| Crystal | Symmetry | Theory | Result |
|---|---|---|---|
| lanthanum rhenium oxide (La₃Re₂O₁₀) | C2/m | DFT (r2SCAN) | ρ_calc 7.87 g/cc; energy relative to the most stable decomposition products -33 meV/atom; E_coh per atom 6.54 eV/atom |
| Cr₃S₄Se₂V | Imm2 | DFT (r2SCAN) | ρ_calc 4.23 g/cc; energy relative to the most stable decomposition products 56 meV/atom; E_coh per atom 4.17 eV/atom |
| Ti₃Mo₃Sn₂ intermetallic | R32 | DFT (r2SCAN) | ρ_calc 8.19 g/cc; energy relative to the most stable decomposition products 16 meV/atom; E_coh per atom 4.93 eV/atom; density of states at the Fermi energy 0.80 per eV per atom |
| ZrSeS | P3m1 | r²SCAN+rVV10 | ρ_calc 4.62 g/cc; energy relative to the most stable decomposition products 0 meV/atom; E_coh per atom 5.60 eV/atom |
| Mn₂Fe₂NiZn intermetallic | P4/nmm | DFT (r2SCAN) | ρ_calc 7.63 g/cc; E_coh per atom 3.74 eV/atom; density of states at the Fermi energy 0.523 per eV per atom |
| RhPt₂Bi₃ intermetallic | P3m1 | r²SCAN+D4 | ρ_calc 13.33 g/cc; energy relative to the most stable decomposition products 137 meV/atom; density of states at the Fermi energy 0.56 per eV per atom |
| Li2ZnSn | F-43m | DFT (r2SCAN) | ρ_calc 4.87 g/cc; energy relative to the most stable decomposition products -13 meV/atom; E_coh per atom 2.33 eV/atom; density of states at the Fermi energy 0.02 per eV per atom |
| LiY₂Ir₃ intermetallic | P6₃/mmc | DFT (r2SCAN) | ρ_calc 12.11 g/cc; E_coh per atom 5.88 eV/atom; density of states at the Fermi energy 0.643 per eV per atom |